formula, space group, method, result
quartz-type boron phosphate, -, PBE, unit-cell volume (Z = 3) 180.0 Å³
Mg2IrAg, "P4/mmm, no. 123", r²SCAN, unit-cell volume 65.16 Å³; number of atoms in the cell 4; volume per atom 16.29 Å³
In6AlAsP2Sb4, "Cm, no. 8", PET-MAD-S 1.6 (machine-learned potential), unit-cell volume (28 atoms) 843.1 Å³; volume per atom 30.11 Å³
HfZr, Cmmm, PET-OMat-S (machine-learned potential), unit-cell volume 90.36 Å³; number of atoms in the cell 4
NbMoS4, "Amm2, no. 38", optB88-vdW, unit-cell volume 227.0 Å³; number of formula units Z 2
Cu5InSi2Se8, P1, r2SCANh, unit-cell volume (Z = 3) 1040 Å³; volume per atom 21.66 Å³
InGaAlSbAs2, "Pm, no. 6", PBEsol, unit-cell volume (12 atoms) 318.6 Å³; volume per atom 26.55 Å³
La4Zn2O, Pbam, r²SCAN, unit-cell volume 385.7 Å³; number of atoms in the cell 14; volume per atom 27.55 Å³
Ag12In3Sn, "P4/mmm, no. 123", r2SCAN+D3(BJ), unit-cell volume (Z = 1) 288.6 Å³; volume per atom 18.04 Å³
Ga5Al3Se5S3, "P3m1, no. 156", r2SCAN+D3(BJ), unit-cell volume 374.7 Å³; number of formula units Z 1; volume per atom 23.42 Å³
potassium fluoroformate (KCO2F), "P-42_1m, no. 113", r²SCAN, unit-cell volume (Z = 2) 140.9 Å³
Pd2NiGa, "Pmm2, no. 25", PBEsol, unit-cell volume (4 atoms) 53.75 Å³
yttrium scandium aluminum garnet (Y3Sc2Al3O12), "Ia-3d, no. 230", revPBE, unit-cell volume 1954 Å³; number of atoms in the cell 160
Ti2SiGe, "Pmmm, no. 47", LDA, unit-cell volume 58.21 Å³; number of formula units Z 1
Ga5AlN6, "P3m1, no. 156", PBE, unit-cell volume (Z = 1) 138.9 Å³
BaSr2Ta2O8, R-3m, HSE06, unit-cell volume (hexagonal axes) 635.7 Å³; number of atoms in the cell 39
Ca2Bi, "I4/mmm, no. 139", PBE, unit-cell volume (12 atoms) 402.0 Å³
Na2NiN, "P-3m1, no. 164", r²SCAN, unit-cell volume (4 atoms) 61.52 Å³
B2 YZn, "Pm-3m, no. 221", PBEsol, unit-cell volume (Z = 1) 43.67 Å³
CaPbSe2, "R-3m, no. 166", rev-vdW-DF2, "unit-cell volume (hexagonal axes, Z = 3) 332.3 Å³"
PbAl2HfO6, "P4/mmm, no. 123", MACE-MPA-0 (machine-learned potential), unit-cell volume (10 atoms) 105.4 Å³
HfZr2S3Te3, "P1, no. 1", rVV10, unit-cell volume (9 atoms) 246.9 Å³
La2OSe2, "P-3m1, no. 164", r²SCAN, unit-cell volume (5 atoms) 141.2 Å³
In2AlP2Sb, "Cm, no. 8", PBEsol, unit-cell volume 314.4 Å³; number of formula units Z 2
Ti3O, "P-31c, no. 163", r²SCAN, unit-cell volume 216.0 Å³; number of atoms in the cell 16
TlAlF6, "R-3, no. 148", r2SCAN+rVV10, "unit-cell volume (hexagonal axes, 24 atoms) 294.0 Å³"
Cu3Sc, I4/mmm, r²SCAN, unit-cell volume (8 atoms) 111.0 Å³
CsSr2Cl5, "I4/mcm, no. 140", r2SCAN+rVV10, unit-cell volume 946.6 Å³; number of formula units Z 4
zinc tin nitride (ZnSnN2), "R3m, no. 160", PBEsol, unit-cell volume (hexagonal axes) 164.7 Å³; number of atoms in the cell 12
Ga5AlPN5, P3m1, PBEsol, unit-cell volume 149.3 Å³; number of formula units Z 1
Al2SbP, "I-42d, no. 122", r²SCAN, unit-cell volume 393.0 Å³; number of atoms in the cell 16
α-sodium azide, -, optPBE-vdW, unit-cell volume 115.3 Å³; number of atoms in the cell 8